r2SCAN meta-GGA run on Y2Sc3Pd4Si6 [Immm] finished: orbital-resolved DOS at EF for Y 4d (eV⁻¹ per Y atom) = 0.35, orbital-resolved DOS at EF for Sc 3d (eV⁻¹ per Sc atom) = 0.58, orbital-resolved DOS at EF for Pd 4d (eV⁻¹ per Pd atom) = 0.12, orbital-resolved DOS at EF for Si 3p (eV⁻¹ per Si atom) = 0.16
r2SCAN meta-GGA run on Ba8ZnSn2 [C2/m] finished: orbital-resolved DOS at EF for Ba 5d (eV⁻¹ per Ba atom) = 0.37, orbital-resolved DOS at EF for Zn 3d (eV⁻¹ per Zn atom) = 0.003, orbital-resolved DOS at EF for Sn 5s (eV⁻¹ per Sn atom) = 0.014, orbital-resolved DOS at EF for Sn 5p (eV⁻¹ per Sn atom) = 0.10
r2SCAN meta-GGA run on Ti2Cu4Zn [Immm] finished: orbital-resolved DOS at EF for Ti 3d (eV⁻¹ per Ti atom) = 1.19, orbital-resolved DOS at EF for Cu 3d (eV⁻¹ per Cu atom) = 0.11, orbital-resolved DOS at EF for Zn 3d (eV⁻¹ per Zn atom) = 0.016
r2SCAN meta-GGA run on Tl7SbH12 [Pm] finished: orbital-resolved DOS at EF for Tl 6s (eV⁻¹ per Tl atom) = 0.055, orbital-resolved DOS at EF for Tl 6p (eV⁻¹ per Tl atom) = 0.40, orbital-resolved DOS at EF for Sb 5s (eV⁻¹ per Sb atom) = 0.043, orbital-resolved DOS at EF for Sb 5p (eV⁻¹ per Sb atom) = 0.22, orbital-resolved DOS at EF for H 1s (eV⁻¹ per H atom) = 0.002
r2SCAN meta-GGA run on Nb4SnGeC2 [P-6m2] finished: orbital-resolved DOS at EF for Nb 4d (eV⁻¹ per Nb atom) = 0.75, orbital-resolved DOS at EF for Sn 5s (eV⁻¹ per Sn atom) = 0.050, orbital-resolved DOS at EF for Sn 5p (eV⁻¹ per Sn atom) = 0.22, orbital-resolved DOS at EF for Ge 4s (eV⁻¹ per Ge atom) = 0.033, orbital-resolved DOS at EF for Ge 4p (eV⁻¹ per Ge atom) = 0.29, orbital-resolved DOS at EF for C 2p (eV⁻¹ per C atom) = 0.10
r2SCAN meta-GGA run on Ce3Pt3InSn2 [Amm2] finished: orbital-resolved DOS at EF for Sn 5p (eV⁻¹ per Sn atom) = 0.14
r2SCAN meta-GGA run on Zr2GaBi3 [P-4m2] finished: orbital-resolved DOS at EF for Zr 4d (eV⁻¹ per Zr atom) = 0.61, orbital-resolved DOS at EF for Ga 4s (eV⁻¹ per Ga atom) = 0.060, orbital-resolved DOS at EF for Ga 4p (eV⁻¹ per Ga atom) = 0.27, orbital-resolved DOS at EF for Bi 6s (eV⁻¹ per Bi atom) = 0.018, orbital-resolved DOS at EF for Bi 6p (eV⁻¹ per Bi atom) = 0.23
r2SCAN meta-GGA run on Pd3CuTe [P21/m] finished: orbital-resolved DOS at EF for Pd 4d (eV⁻¹ per Pd atom) = 0.33, orbital-resolved DOS at EF for Cu 3d (eV⁻¹ per Cu atom) = 0.15, orbital-resolved DOS at EF for Te 5s (eV⁻¹ per Te atom) = 0.077, orbital-resolved DOS at EF for Te 5p (eV⁻¹ per Te atom) = 0.55
r2SCAN meta-GGA run on MgTi4 [Immm] finished: orbital-resolved DOS at EF for Ti 3d (eV⁻¹ per Ti atom) = 0.84
r2SCAN meta-GGA run on CaLaMg2Ag4 [R-3m] finished: orbital-resolved DOS at EF for Ca 3d (eV⁻¹ per Ca atom) = 0.56, orbital-resolved DOS at EF for La 5d (eV⁻¹ per La atom) = 1.48, orbital-resolved DOS at EF for La 4f (eV⁻¹ per La atom) = 0.10, orbital-resolved DOS at EF for Ag 4d (eV⁻¹ per Ag atom) = 0.037
r2SCAN meta-GGA run on HfPd5In2 [I4/mmm] finished: orbital-resolved DOS at EF for Hf 5d (eV⁻¹ per Hf atom) = 0.25, orbital-resolved DOS at EF for Pd 4d (eV⁻¹ per Pd atom) = 0.12, orbital-resolved DOS at EF for In 5s (eV⁻¹ per In atom) = 0.032, orbital-resolved DOS at EF for In 5p (eV⁻¹ per In atom) = 0.28
r2SCAN meta-GGA run on CaPtSn2 [P21/m] finished: orbital-resolved DOS at EF for Ca 3d (eV⁻¹ per Ca atom) = 0.29, orbital-resolved DOS at EF for Pt 5d (eV⁻¹ per Pt atom) = 0.25, orbital-resolved DOS at EF for Sn 5s (eV⁻¹ per Sn atom) = 0.043, orbital-resolved DOS at EF for Sn 5p (eV⁻¹ per Sn atom) = 0.39
r2SCAN meta-GGA run on BaAuZn2Al [I4mm] finished: orbital-resolved DOS at EF for Ba 5d (eV⁻¹ per Ba atom) = 0.96, orbital-resolved DOS at EF for Au 5d (eV⁻¹ per Au atom) = 0.069, orbital-resolved DOS at EF for Zn 3d (eV⁻¹ per Zn atom) = 0.008, orbital-resolved DOS at EF for Al 3p (eV⁻¹ per Al atom) = 0.84
r2SCAN meta-GGA run on HfIr6Ga5 [Immm] finished: orbital-resolved DOS at EF for Hf 5d (eV⁻¹ per Hf atom) = 0.23, orbital-resolved DOS at EF for Ir 5d (eV⁻¹ per Ir atom) = 0.30, orbital-resolved DOS at EF for Ga 4s (eV⁻¹ per Ga atom) = 0.035, orbital-resolved DOS at EF for Ga 4p (eV⁻¹ per Ga atom) = 0.11
r2SCAN meta-GGA run on YCoAl2 [Cmcm] finished: orbital-resolved DOS at EF for Y 4d (eV⁻¹ per Y atom) = 0.80, orbital-resolved DOS at EF for Co 3d (eV⁻¹ per Co atom) = 0.96, orbital-resolved DOS at EF for Al 3p (eV⁻¹ per Al atom) = 0.46
r2SCAN meta-GGA run on ScRh4CuIn2 [P4/mmm] finished: orbital-resolved DOS at EF for Sc 3d (eV⁻¹ per Sc atom) = 0.18, orbital-resolved DOS at EF for Rh 4d (eV⁻¹ per Rh atom) = 0.57, orbital-resolved DOS at EF for Cu 3d (eV⁻¹ per Cu atom) = 0.25, orbital-resolved DOS at EF for In 5s (eV⁻¹ per In atom) = 0.025, orbital-resolved DOS at EF for In 5p (eV⁻¹ per In atom) = 0.16
r2SCAN meta-GGA run on Zr4TiRh5 [P4/mmm] finished: orbital-resolved DOS at EF for Zr 4d (eV⁻¹ per Zr atom) = 1.29, orbital-resolved DOS at EF for Ti 3d (eV⁻¹ per Ti atom) = 1.24, orbital-resolved DOS at EF for Rh 4d (eV⁻¹ per Rh atom) = 0.71
r2SCAN meta-GGA run on La4Si7 [C2221] finished: orbital-resolved DOS at EF for La 5d (eV⁻¹ per La atom) = 0.54, orbital-resolved DOS at EF for La 4f (eV⁻¹ per La atom) = 0.12, orbital-resolved DOS at EF for Si 3p (eV⁻¹ per Si atom) = 0.23
r2SCAN meta-GGA run on Ca3Pt2In [Immm] finished: orbital-resolved DOS at EF for Ca 3d (eV⁻¹ per Ca atom) = 0.44, orbital-resolved DOS at EF for Pt 5d (eV⁻¹ per Pt atom) = 0.17, orbital-resolved DOS at EF for In 5s (eV⁻¹ per In atom) = 0.056, orbital-resolved DOS at EF for In 5p (eV⁻¹ per In atom) = 0.80
r2SCAN meta-GGA run on NbNiCuIn [F-43m] finished: orbital-resolved DOS at EF for Nb 4d (eV⁻¹ per Nb atom) = 1.12, orbital-resolved DOS at EF for Ni 3d (eV⁻¹ per Ni atom) = 0.63, orbital-resolved DOS at EF for Cu 3d (eV⁻¹ per Cu atom) = 0.074, orbital-resolved DOS at EF for In 5s (eV⁻¹ per In atom) = 0.011, orbital-resolved DOS at EF for In 5p (eV⁻¹ per In atom) = 0.19
r2SCAN meta-GGA run on Sr2NiB10 [Pbam] finished: orbital-resolved DOS at EF for Sr 4d (eV⁻¹ per Sr atom) = 0.049, orbital-resolved DOS at EF for Ni 3d (eV⁻¹ per Ni atom) = 0.14, orbital-resolved DOS at EF for B 2p (eV⁻¹ per B atom) = 0.055
r2SCAN meta-GGA run on La3ScAu2 [Ibam] finished: orbital-resolved DOS at EF for La 5d (eV⁻¹ per La atom) = 1.06, orbital-resolved DOS at EF for La 4f (eV⁻¹ per La atom) = 0.12, orbital-resolved DOS at EF for Sc 3d (eV⁻¹ per Sc atom) = 1.03, orbital-resolved DOS at EF for Au 5d (eV⁻¹ per Au atom) = 0.069
r2SCAN meta-GGA run on Y2RuGaC [P4/mmm] finished: orbital-resolved DOS at EF for Y 4d (eV⁻¹ per Y atom) = 0.51, orbital-resolved DOS at EF for Ru 4d (eV⁻¹ per Ru atom) = 0.77, orbital-resolved DOS at EF for Ga 4s (eV⁻¹ per Ga atom) = 0.058, orbital-resolved DOS at EF for Ga 4p (eV⁻¹ per Ga atom) = 0.51, orbital-resolved DOS at EF for C 2p (eV⁻¹ per C atom) = 0.20
r2SCAN meta-GGA run on Y3Ir2AuZn3 [P-62m] finished: orbital-resolved DOS at EF for Y 4d (eV⁻¹ per Y atom) = 0.71, orbital-resolved DOS at EF for Ir 5d (eV⁻¹ per Ir atom) = 0.30, orbital-resolved DOS at EF for Au 5d (eV⁻¹ per Au atom) = 0.048, orbital-resolved DOS at EF for Zn 3d (eV⁻¹ per Zn atom) = 0.005
r2SCAN meta-GGA run on Y3IrAu2Zn3 [P-62m] finished: orbital-resolved DOS at EF for Y 4d (eV⁻¹ per Y atom) = 1.20, orbital-resolved DOS at EF for Ir 5d (eV⁻¹ per Ir atom) = 0.53, orbital-resolved DOS at EF for Au 5d (eV⁻¹ per Au atom) = 0.071, orbital-resolved DOS at EF for Zn 3d (eV⁻¹ per Zn atom) = 0.011
r2SCAN meta-GGA run on Ti4CrSb2 [I4/mcm] finished: orbital-resolved DOS at EF for Ti 3d (eV⁻¹ per Ti atom) = 0.38, orbital-resolved DOS at EF for Cr 3d (eV⁻¹ per Cr atom) = 0.22, orbital-resolved DOS at EF for Sb 5s (eV⁻¹ per Sb atom) = 0.004, orbital-resolved DOS at EF for Sb 5p (eV⁻¹ per Sb atom) = 0.065
r2SCAN meta-GGA run on Hf4GaGe7 [I-4m2] finished: orbital-resolved DOS at EF for Hf 5d (eV⁻¹ per Hf atom) = 0.37, orbital-resolved DOS at EF for Ga 4s (eV⁻¹ per Ga atom) = 0.016, orbital-resolved DOS at EF for Ga 4p (eV⁻¹ per Ga atom) = 0.16, orbital-resolved DOS at EF for Ge 4s (eV⁻¹ per Ge atom) = 0.024, orbital-resolved DOS at EF for Ge 4p (eV⁻¹ per Ge atom) = 0.13
r2SCAN+rVV10 run on Tl3USe3 [P21/m] finished: orbital-resolved DOS at EF for Tl 6s (eV⁻¹ per Tl atom) = 0.015, orbital-resolved DOS at EF for Tl 6p (eV⁻¹ per Tl atom) = 0.23, orbital-resolved DOS at EF for U 6d (eV⁻¹ per U atom) = 0.090, orbital-resolved DOS at EF for U 5f (eV⁻¹ per U atom) = 0.60, orbital-resolved DOS at EF for Se 4p (eV⁻¹ per Se atom) = 0.042
r2SCAN meta-GGA run on Sr2PdZn3Ga4 [P-4m2] finished: orbital-resolved DOS at EF for Sr 4d (eV⁻¹ per Sr atom) = 0.54, orbital-resolved DOS at EF for Pd 4d (eV⁻¹ per Pd atom) = 0.30, orbital-resolved DOS at EF for Zn 3d (eV⁻¹ per Zn atom) = 0.014, orbital-resolved DOS at EF for Ga 4s (eV⁻¹ per Ga atom) = 0.059, orbital-resolved DOS at EF for Ga 4p (eV⁻¹ per Ga atom) = 0.55
r2SCAN meta-GGA run on La2Ni2Pt5In [P4/mbm] finished: orbital-resolved DOS at EF for La 5d (eV⁻¹ per La atom) = 0.34, orbital-resolved DOS at EF for La 4f (eV⁻¹ per La atom) = 0.062, orbital-resolved DOS at EF for Ni 3d (eV⁻¹ per Ni atom) = 1.09, orbital-resolved DOS at EF for Pt 5d (eV⁻¹ per Pt atom) = 0.46, orbital-resolved DOS at EF for In 5s (eV⁻¹ per In atom) = 0.050, orbital-resolved DOS at EF for In 5p (eV⁻¹ per In atom) = 0.56
r2SCAN meta-GGA run on Zr3Pd2In [P4/mmm] finished: orbital-resolved DOS at EF for Zr 4d (eV⁻¹ per Zr atom) = 1.17, orbital-resolved DOS at EF for Pd 4d (eV⁻¹ per Pd atom) = 0.30, orbital-resolved DOS at EF for In 5s (eV⁻¹ per In atom) = 0.021, orbital-resolved DOS at EF for In 5p (eV⁻¹ per In atom) = 0.17
r2SCAN meta-GGA run on La4PtAg2In [R-3m] finished: orbital-resolved DOS at EF for La 5d (eV⁻¹ per La atom) = 0.92, orbital-resolved DOS at EF for La 4f (eV⁻¹ per La atom) = 0.12, orbital-resolved DOS at EF for Pt 5d (eV⁻¹ per Pt atom) = 0.17, orbital-resolved DOS at EF for Ag 4d (eV⁻¹ per Ag atom) = 0.058, orbital-resolved DOS at EF for In 5s (eV⁻¹ per In atom) = 0.034, orbital-resolved DOS at EF for In 5p (eV⁻¹ per In atom) = 0.36